Within MACE-MPA-0 (machine-learned potential), Mn₂YGe₂C (space group P4/mmm, tetragonal) is found to have a volume of the unit cell of 85.43 Å³ and a number of atoms in the cell of 6.

Within r²SCAN+rVV10, Cs3As2Cl9 (space group P-3m1) is found to have a volume of the unit cell of 412.7 Å³ and a number of formula units Z of 1.

Within BEEF-vdW, NaHTe (space group P2₁/m, monoclinic) is found to have a volume of the unit cell (Z = 2) of 149.3 Å³ and a volume per atom of 24.89 Å³.

Within r2SCAN meta-GGA, Sr₆S₅Te (space group C2/m, monoclinic) is found to have a volume of the unit cell of 701.3 Å³ and a number of formula units Z of 2.

Hf₂SiB (space group I4₁md, tetragonal) was studied in r2SCAN meta-GGA, where its volume of the unit cell equals 237.1 Å³ and its number of formula units Z equals 4.

Fe5Sn2Si (space group Cmmm) was studied in PET-OMat-S (machine-learned potential) (remark: not the ground state), where its volume of the unit cell (Z = 2) equals 214.5 Å³ and its volume per atom equals 13.41 Å³.

NiTiGe₂ (space group Pmn2₁, orthorhombic) was studied in SevenNet-0 (machine-learned potential) (remark: doubtful: it relaxed to a cell whose proportions differ from the given one's by over 8%), where its volume of the unit cell (Z = 2) equals 118.4 Å³ and its volume per atom equals 14.80 Å³.

Al₂MnV (space group F4̄3m, cubic) was studied in DFT (PBEsol), where its volume of the unit cell equals 201.5 Å³ and its number of formula units Z equals 4.

SnGaIn₂Ti₁₂ (space group P6̄m2, hexagonal) was studied in DFT (PBEsol), where its volume of the unit cell (Z = 1) equals 272.1 Å³ and its volume per atom equals 17.01 Å³.

PtZrS₂Se₂ (space group P2/m, monoclinic) was studied in DFT-LDA, where its volume of the unit cell (Z = 1) equals 124.0 Å³.

Within PBE+U, V₂CaO₅ (space group Pmmn, orthorhombic) is found to have a volume of the unit cell (Z = 2) of 211.5 Å³.

GaNi₂Ag (space group P4/mmm, tetragonal) was studied in optB88-vdW, where its volume of the unit cell (Z = 1) equals 53.63 Å³.